Formula & Symmetry & Method & Result \\
\hline
HfNi$_2$B$_2$ & I4/mmm & r²SCAN & energy above hull (E$_{hull}$) 32 meV/atom; cohesive energy 6.29 eV atom⁻¹; density of states at the Fermi energy 0.50 per eV per atom; band value of the electronic specific heat coefficient 5.95 mJ/(mol K²); theoretical density 10.44 g/cm³; DFT+SOC formation energy -0.676 eV atom⁻¹ \\
La6Pt5Au & C2/m & r²SCAN & energy above hull (E$_{hull}$) 27 meV/atom; cohesive energy 5.80 eV atom⁻¹; density of states at the Fermi energy 0.51 per eV per atom; band value of the electronic specific heat coefficient 14.4 mJ/(mol K²); theoretical density 10.08 g/cm³; DFT+SOC formation energy -1.138 eV atom⁻¹ \\
La$_5$Ni$_2$Ag & I4/mcm & r²SCAN & energy above hull (E$_{hull}$) 27 meV/atom; cohesive energy 4.18 eV atom⁻¹; density of states at the Fermi energy 0.93 per eV per atom; band value of the electronic specific heat coefficient 17.60 mJ/(mol K²); theoretical density 6.94 g/cm³ \\
CaPt2Ga4 & Pnma & r²SCAN & energy above hull (E$_{hull}$) 10 meV/atom; cohesive energy 4.31 eV atom⁻¹; density of states at the Fermi energy 0.37 per eV per atom; band value of the electronic specific heat coefficient 6.09 mJ/(mol K²); theoretical density 9.61 g/cm³; DFT+SOC formation energy -0.756 eV atom⁻¹ \\